Ag4 Cu1 Pd5 (Amm2, #38) by DFT (r2SCAN) -> volume of the conventional unit cell (Z = 2) 310.6 Å³
Cr2 O6 Pt1 (Pnnm, #58) by r2SCAN+U -> volume of the conventional unit cell 187.9 Å³, number of formula units Z 2
Cd2 S2 Se1 Te1 Zn2 (Aem2, #39) by Stillinger-Weber (force field) -> volume of the conventional unit cell 801.8 Å³, number of formula units Z 4
Cd1 Hg4 Mg2 Se7 (R3m, #160) by DFT (r2SCAN) -> volume of the conventional unit cell (hexagonal axes) 1197 Å³, number of formula units Z 3